r2SCAN predicts that Ba6Mg7H26 (Immm) (at 300 K) has a κ_ph ∥ a of 5.0 W/m-K, a κ_ph ∥ b of 3.0 W/m-K and a c-axis lattice thermal conductivity of 2.6 W/m-K.